Computed values

| crystal | symmetry | functional | unit-cell volume (Z = 2) [Å³] |
|---|---|---|---|
| SrCuGaSi2 | I-4m2 | r2SCAN | 184.3 |